1. Mn3FeS6 (P1), temperature: 300: Boltzmann equation in r2SCAN mean width of the phonons, as a share of their frequency, in r2SCAN at 300 K 5.0 %, share of the lattice thermal conductivity that is tunnelling between modes at 300 K by the Boltzmann equation in r2SCAN 18.04 %